Calculated properties

With r²SCAN+rVV10 with HSE06 band edges, we obtain for cubic K2O(110) deposited on rhombohedral KPrO2(10-14) (remark: 4f levels left out) a band offset VBM(K2O) − VBM(KPrO2) of 0.658 eV and a band offset CBM(K2O) − CBM(KPrO2) of -1.15 eV. With r²SCAN, we obtain for Ag5AuF8 in I-4 a modulus of rigidity of 9.7 GPa, a Young's modulus E of 27.3 GPa, a ν of 0.41, a mass density of 7.50 g/cm³, a bulk modulus (K) of 48.5 GPa and a Ranganathan–Ostoja-Starzewski anisotropy index of 0.91. With r²SCAN with HSE06 band edges, we obtain for Co3Si in contact with amorphous HfSiO4 (remark: a learned potential made the glass; doubtful) a Schottky barrier to the valence band of 4.24 eV. Calculations on Sr3Nb2O7 in I4/mmm with r²SCAN yield a modulus of rigidity of 77.6 GPa, a Young's modulus E of 200 GPa, a ν of 0.29, a mass density of 5.55 g/cm³, a bulk modulus (K) of 158 GPa and a Ranganathan–Ostoja-Starzewski anisotropy index of 0.48. With HSE06, we obtain for N on O's site in rutile GeO2 in P42/mnm a zero-phonon line for hole capture in charge state -1 of 2.26 eV, a relaxation energy for hole capture in charge state -1 of 1.14 eV, an average vibrational quantum for hole capture by a center of charge -1 of 69 meV, a Huang–Rhys factor (lower bound) for hole capture in the -1 charge state of 16.4, a classical hole capture barrier from the configuration coordinate diagram (initial charge -1) of 0.28 eV and a PL band maximum ħω_max for radiative capture of a VBM hole in charge state -1 of 1.12 eV. With r²SCAN+U, we obtain for Y2Co(SO4)2(TeO3)2 in P-1, No. 2 an average volume per atom of 13.6 Å³/atom. Calculations on Ni2ZrO5 in P21/c with r²SCAN+U yield a formation enthalpy of -1.92 eV per atom. With r²SCAN+U, we obtain for ZrMoO4 in C2/m (at 600 K) a Λ_median of heat-carrying phonons of 15 nm, a median velocity of the phonons responsible for heat conduction of 3.9 km s⁻¹ and a median τph (heat carriers) of 3.2 ps. Calculations on Ni5SiSe2 in I4/mmm with r²SCAN+rVV10 yield a calculated electronic band gap of 0.00 eV. With HSE06, we obtain for InAsO4·H2O (001) in P-1, No. 2 (O termination above O and InH, from the bulk band edges) a VBM depth below vacuum of 8.71 eV. With PET-OMAD-S (machine-learned potential), we obtain for Tl4CdHgS4 in P2/m, No. 10 an average volume per atom of 26.3 Å³/atom. With r²SCAN, we obtain for the (140) surface plane of Mg2(CH2O2N)(BO3) in Ama2, No. 40 a surface energy per unit area of 0.66 J m⁻².